{"compound": "YCuSTe", "space_group": "P21/c", "system": "+1.5% shear strain between [010] and [100]", "method": "r2SCAN-L", "calculated minimum direct energy gap [eV]": 0.713}
{"compound": "InAl3P4", "space_group": "Amm2", "system": "at 1.5 GPa", "method": "DSH", "calculated minimum direct energy gap [eV]": 2.248}
{"compound": "Au3TaTe4", "space_group": "P-43m, no. 215", "system": "in the unit cell of Ag3TaTe4", "method": "r2SCAN", "calculated minimum direct energy gap [eV]": 1.535}
{"compound": "C6H2Cl2N2O", "space_group": "P212121", "method": "rVV10", "calculated minimum direct energy gap [eV]": 1.925}